Q: What does PET-OMat-S+D3(BJ) (machine-learned potential) give for γ-InSe?
A: The conventional cell volume (hexagonal axes) is 351.4 Å³ and the number of formula units Z is 6.

Q: What does r²SCAN+rVV10 give for RbICl4 in I4/mcm?
A: The unit cell volume is 796.3 Å³ and the number of formula units Z is 4.

Q: What does HISS give for Sn₂Ge₂Te₅Se₃ in P1 (remark: doubtful: it relaxed to a cell whose proportions differ from the given one's by over 8%)?
A: The volume of the conventional unit cell is 405.3 Å³ and the number of formula units Z is 1.

Task: estimate the r²SCAN50 result for the magnesium gallium selenide MgGa₂Se₄ in P4̄2m.
Answer: cell volume (7 atoms) 172.9 Å³

Q: What does r²SCAN+D3(BJ) give for the gallium arsenide GaAs?
A: The unit cell volume is 180.6 Å³ and the number of formula units Z is 4.

Task: estimate the PBE+D3(BJ) result for ordered InSe₀.₅S₀.₅ in P3̄m1.
Answer: cell volume V (8 atoms) 222.1 Å³

Q: What does r²SCAN give for the niobium molybdenum carbide Nb₃Mo₂C in C2/m?
A: The unit cell volume (Z = 26) is 2379 Å³ and the volume per atom is 15.25 Å³.

Q: What does HSE06 give for Be₃Cd₂STe₄ in Cm?
A: The unit cell volume is 499.0 Å³, the number of atoms in the cell is 20 and the volume per atom is 24.95 Å³.

Task: estimate the r²SCAN result for the lithium actinium silver oxide LiAc₂AgO₄ in P2₁.
Answer: unit cell volume (16 atoms) 247.7 Å³

Q: What does r²SCAN+U give for RbCuCrF6 in C2?
A: The unit-cell volume is 538.6 Å³ and the number of formula units Z is 4.

Q: What does r²SCAN give for MgGa₂SiAs₄ in I4̄2m?
A: The unit cell volume is 369.6 Å³ and the number of atoms in the cell is 16.

Task: estimate the r²SCAN+SOC result for Cd3Hg2Se5 in I-4m2.
Answer: volume of the unit cell 579.8 Å³, number of formula units Z 2 and volume per atom 28.99 Å³

Task: estimate the PBE result for the rubidium cadmium mercury arsenide RbCdHg₃As₃ in Pmm2.
Answer: unit-cell volume 219.9 Å³ and number of atoms in the cell 8

Task: estimate the PBEsol result for Pt₃AgAu intermetallic in P1.
Answer: cell volume V (Z = 3) 233.9 Å³

Task: estimate the HSEsol result for the mercury molybdenum selenide Hg₂MoSe₂ in P3m1.
Answer: unit cell volume (5 atoms) 112.9 Å³

Q: What does r²SCAN+U+rVV10 give for NiO(OH) in Cm?
A: The unit cell volume is 64.72 Å³ and the number of formula units Z is 2.

Task: estimate the r²SCAN result for the nickel silicide Ni₅Si₃ in P1̄.
Answer: unit-cell volume 177.8 Å³, number of formula units Z 2 and volume per atom 11.11 Å³

Q: What does r²SCAN give for Ba2LaSbO6 in C2/m?
A: The unit-cell volume is 323.2 Å³ and the number of atoms in the cell is 20.

Task: estimate the r²SCAN result for BaZnAl intermetallic in P6̄m2.
Answer: cell volume V (3 atoms) 89.88 Å³

Task: estimate the PBEsol result for SrBaAsCl in R3m.
Answer: volume of the unit cell (hexagonal axes) 391.7 Å³ and number of formula units Z 3

Q: What does rigid-ion Morse (force field) give for ZrGeO4 in P4/nbm?
A: The cell volume V is 124.6 Å³, the number of atoms in the cell is 12 and the volume per atom is 10.38 Å³.

Q: What does PBEsol give for Pb₄ZnSSe₄ in R3m?
A: The volume of the unit cell (hexagonal axes, Z = 3) is 978.2 Å³.

Q: What does PBE give for ScAgSe2 in R3m?
A: The unit-cell volume (hexagonal axes) is 291.6 Å³, the number of formula units Z is 3 and the volume per atom is 24.30 Å³.

Task: estimate the HSE06 result for InGa₂AlSb₂As₂ in Cm.
Answer: conventional cell volume 436.0 Å³, number of atoms in the cell 16 and volume per atom 27.25 Å³